First-principles data

| crystal | functional | remark | thermal conductivity at 600 K from Allen-Feldman theory [W/m·K] |
|---|---|---|---|
| amorphous Sn58In31Ge11 oxide | r2SCAN+rVV10 | a learned potential made the glass; this method failed its lab check; its conductivities tend to be low | 0.882 |
| a-Si3B2 (mass density 1.956 g cm⁻³) | r2SCAN+rVV10 | a learned potential made the glass; this method failed its lab check; its conductivities tend to be low | 0.678 |